According to r²SCAN, K₃AlTa₄Si₂O₁₇ [C2/m, #12] has an E_f of -2.9 eV/atom. At the r2SCAN+rVV10 level, antiperovskite Ba3SnO [Pm-3m] shows an E_f of -1.7 eV/atom.